| Crystal | Symmetry | Method | Result |
|---|---|---|---|
| tetragonal Ta4Ir | I4/m | PBEsol | volume of the conventional unit cell 168.2 Å³; number of atoms in the cell 10 |
| monoclinic Zn5S3Se2 | Cm | HSE06 | volume of the conventional unit cell 423.7 Å³; number of formula units Z 2; volume per atom 21.18 Å³ |
| rhombohedral PbCdSSe | R3m | PBE | conventional cell volume (hexagonal axes) 301.1 Å³; number of atoms in the cell 12 |
| triclinic Rb2In2SiGe3O12 | P1 | r2SCAN | cell volume V 272.2 Å³; number of formula units Z 1 |
| Si4AsTe5 | Immm | r2SCAN+rVV10 | unit cell volume (20 atoms) 478.8 Å³ |
| hexagonal Cr2FeN | P63/mmc | PET-OMat-S (machine-learned potential) | cell volume V (Z = 2) 80.06 Å³ |
| orthorhombic BaAlGe3 | Fmm2 | r2SCAN | conventional cell volume 465.6 Å³; number of formula units Z 4 |
| cubic Be4SO3 | P-43m | AM05 | cell volume (Z = 1) 68.79 Å³ |
| hexagonal AsVSe4 | P-6m2 | LDA | unit-cell volume 122.8 Å³; number of atoms in the cell 6 |
| D022 TaAl3 | I4/mmm | r2SCAN+rVV10 | cell volume 124.6 Å³; number of atoms in the cell 8 |
| tetragonal Zr2As | I4/mmm | PET-OMAD-S (machine-learned potential) | unit-cell volume (12 atoms) 229.8 Å³ |
| Ta2NbN3 | P-62m | PET-MAD-S 1.6 (machine-learned potential) | cell volume V 68.53 Å³; number of atoms in the cell 6 |
| orthorhombic TiMo3 | Immm | r2SCAN | volume of the unit cell 124.9 Å³; number of formula units Z 2; volume per atom 15.61 Å³ |
| orthorhombic LaAg2AlS4 | I222 | r2SCAN | volume of the unit cell (16 atoms) 346.2 Å³ |
| tetragonal MoRu2 | I4/mmm | PBEsol | unit cell volume (6 atoms) 84.31 Å³; volume per atom 14.05 Å³ |
| monoclinic Ga2AlAsN2 | Pm | PBEsol | unit cell volume (12 atoms) 180.8 Å³; volume per atom 15.07 Å³ |
| cubic LuPd3 | Pm-3m | PET-OMAD-S (machine-learned potential) | conventional cell volume 65.12 Å³; number of formula units Z 1 |
| PtIn2 | Fm-3m | PBE | unit cell volume 273.5 Å³; number of atoms in the cell 12; volume per atom 22.80 Å³ |
| tetragonal ScIr2Ga2 | I4/mmm | AM05+U | unit cell volume (Z = 2) 166.6 Å³ |
| triclinic NaCaNi4In4 | P-1 | HISS | cell volume V (Z = 1) 197.9 Å³; volume per atom 19.79 Å³ |
| Pr6YGa | P4/mmm | r2SCAN | volume of the unit cell 272.5 Å³; number of atoms in the cell 8; volume per atom 34.06 Å³ |
| rhombohedral Pb2MnTe2I2 | R-3m | r2SCAN+rVV10 | cell volume (hexagonal axes, 21 atoms) 720.1 Å³ |
| GaAlP2 | R3m | r2SCAN+D4 | unit cell volume (hexagonal axes, 12 atoms) 242.5 Å³; volume per atom 20.21 Å³ |
| rhombohedral indium | R-3m | r2SCAN | volume of the unit cell (hexagonal axes) 1178 Å³; number of atoms in the cell 36 |